Calculated properties

BaCs3O8P2 (C2/m, monoclinic); r²SCAN; E above hull: 55 meV atom⁻¹; cohesive energy: 4.89 eV atom⁻¹; density: 4.33 g cm⁻³
LaNi4Sr (F-43m, cubic); r²SCAN; wavelength of the dip in R(λ): 510 nm; minimum reflectance of the dip: 48 %
CoFeMoPb (F-43m, cubic); RPA@PBEsol (remark: doubtful: it includes the strain energy of another functional's geometry); ΔHf: 0.5 eV atom⁻¹
YAcF6 (P42/m); r²SCAN; E above hull: 98 meV atom⁻¹; cohesive energy: 6.05 eV atom⁻¹; density: 5.88 g cm⁻³; formation energy E_f calculated with spin–orbit coupling (SOC): -4.432 eV atom⁻¹
ScTiTe4 (P2/m); r²SCAN+rVV10; avg. Im ε_inter for λ from 800 to 2500 nm: 14
Ga3Sr2Zn2 (C2/m, monoclinic); r²SCAN; ħω_p (intraband, unscreened): 3.99 eV; minimum unscreened plasma energy over polarizations: 2.30 eV; energy of the lowest plasmon mode: 11.51 eV; LSPR quality factor −ε′/ε″ (λ = 633 nm): 0.18; total solar absorptance of an opaque surface: 43 %; luminous transmittance T_lum for a 10 nm thin film: 31 %
FeO4SnZn (Imma, orthorhombic); r²SCAN+U; conduction-band effective mass: 0.29 m₀
Cd4ZnS5 (R3m), S vacancy, site 3a at 0 0 0.45; r²SCAN with HSE06 band edges (remark: further charges may be stable); (+2/0) charge transition level above the VBM: 1.56 eV; (+2/0) charge transition level below the CBM: 0.64 eV
SrY(BO3)2 (R-3); HSE06; calculated spin-resolved band gap (one channel): 7.33 eV
AlAs8Bi2Ga5In4 (C2, monoclinic); r²SCAN; mean atomic volume: 27 Å³ per atom
CuS4TiZr (Imma, orthorhombic); PBEsol+Gutzwiller; quasiparticle mass renormalisation m*/m_DFT within the Gutzwiller approximation (GA): 1.07; Sommerfeld constant per mole of formula units from the Gutzwiller method: 10.1 mJ/(mol K²); Gutzwiller rms local moment √⟨m_z²⟩ at the most magnetic site: 1.44 μ_B
C3Hf2W2 (C2/m, monoclinic); r²SCAN; shortest W–C distance: 2.06 Å; shortest Hf–C distance: 2.25 Å
Ba2RhIn2 (C2/m); r²SCAN; wavelength of the dip in R(λ): 390 nm; minimum reflectance of the dip: 42 %
rhombohedral perovskite HgO3Ti (R3c, rhombohedral); G₀W₀@r²SCAN, before the exciton; calculated G₀W₀ quasiparticle gap (excitonic effects neglected): 2.63 eV
Ag5K7O16Sb4 (P2, monoclinic); HSE06; conduction-band effective mass: 0.46 m₀
SrCr2O5 (P21/m); HSE06; ΔHf: -2.2 eV atom⁻¹
CGa3Zr5 (P63/mcm, hexagonal), (11-20) facet; r²SCAN; surface energy per unit area: 1.9 J/m^2
CoNiRhV (Pmmm, orthorhombic); r²SCAN; magnetic moment per atom: 0.2 μB per atom
La2Cu2Hg (Cmmm); Eliashberg theory (on r²SCAN's linear response, with PBEsol's spin-orbit correction); γ (r2SCAN, with SOC correction if any): 17.00 mJ/(mol K²); anisotropic Eliashberg Tc (r2SCAN, with any spin-orbit correction): 3.2 K; electron-phonon mass enhancement parameter λ at the r2SCAN level, after any spin-orbit coupling correction: 0.83; Tc (iso. Eliashberg, r2SCAN, incl. any SOC correction): 3.1 K; spread of the SC gap Δ(k) over the FS (r2SCAN, incl. any SOC correction): 35 %; clean-limit London penetration depth (r2SCAN, with any spin-orbit correction): 68 nm
InRh5V4 (P4/mmm, tetragonal); r²SCAN; average QTAIM atomic volume of V: 9.8 Å^3; average QTAIM atomic volume of Rh: 17.6 Å^3; average QTAIM atomic volume of In: 15.3 Å^3
N2Sr (I4/mmm, tetragonal); r²SCAN; n(N 2p) per atom summed over filled states: 3.8; occupied N 2p band center relative to the Fermi level: -5.66 eV
Ga2S4Zn (P-42m, tetragonal), sulfur self-interstitial; r²SCAN with HSE06 band edges; unpaired-electron count n_unp at a net charge of +2: 0.00; unpaired-electron count n_unp at a net charge of +1: 1; unpaired-electron count n_unp at a net charge of 0: 0.00
Ag2AlGaY4 (R-3m, rhombohedral); r²SCAN; shortest Y–Ag distance: 3.06 Å; shortest Y–Ga distance: 3.08 Å; shortest Y–Al distance: 3.16 Å
Ag2Cl9FeRb3 (P-3m1, trigonal); r²SCAN+U+rVV10; shortest Fe–Cl distance: 2.39 Å; shortest Ag–Cl distance: 2.53 Å; shortest Rb–Cl distance: 3.49 Å
monoclinic As2Zn, arsenic vacancy, Wyckoff site 4e at 0.39, 0.58, 0.72, growth conditions giving the lowest defect formation energy; r²SCAN with HSE06 band edges (remark: further charges may be stable); defect formation enthalpy with the Fermi energy at midgap: 1.90 eV
Bi(0001)/monolayer ZrSe3; r²SCAN+rVV10 (remark: the sheet didn't stay whole); unrelaxed work of separation W_sep: 0.562 J/m^2; interlayer distance: 2.87 Å; work function Φ of the contact: 4.21 eV; vacuum level change (sheet-covered minus bare surface): 1.24 eV
Ca4H12Rh3 (Im-3m, cubic), substitutional nitrogen on the hydrogen site (1-fold site), sublattice concentration 1/24; rMS-RPBEl (remark: doubtful: it includes the strain energy of another functional's geometry); energy of substitution: 0.9 eV
Cs2EuF5 (C2/m, monoclinic); r²SCAN; local magnetic moment on Eu: 5.86 μ_B
GeLa2Ni4P3 (P-4m2, tetragonal); r²SCAN; n(La 5d) per atom summed over filled states: 2.4; n(La 4f) per atom summed over filled states: 0.2; occupied La 4f band center relative to the Fermi level: -2.09 eV; n(Ni 3d) per atom summed over filled states: 8.9; occupied Ni 3d band center relative to the Fermi level: -2.17 eV; n(Ge 4s) per atom summed over filled states: 1.4
NbV2Ru3 (Pmma); r²SCAN; D(EF): 0.41 per eV per atom
Hf2TaSe3Te3 (Cm); r²SCAN+D3(BJ); ΔHf: -1.0 eV atom⁻¹
beta-O5V2; r²SCAN+rVV10; bulk modulus B0: 66 GPa [experiment: O5V2 (Pmmn): bulk modulus 50 GPa]